{"compound": "Ce3Cm5N8", "space_group": "R-3m", "method": "HSE06", "calculated energy gap [eV]": 0.00}
{"compound": "Mg2HgPb", "space_group": "Fm-3m, cubic", "method": "vdW-DF2", "lowest optical-branch frequency at the BZ center (negative for an imaginary mode) [cm-1]": 47.82}
{"compound": "brannerite-type ZnV2O6", "space_group": "C2/m, monoclinic", "system": "point defect Zn_V, at the defect's most favorable μ limit", "method": "r2SCAN with HSE06 band edges", "remark": "further charges may be stable", "formation energy with the Fermi level at midgap [eV]": 4.26}
{"compound": "zinc-blende ZnSe", "space_group": "F-43m, cubic", "system": "uniaxial strain ε = +1.5% along [110]", "method": "Stillinger-Weber (force field)", "strain energy [meV per atom]": 1.230, "applied uniaxial stress (σ > 0 for tension) [GPa]": 1.149}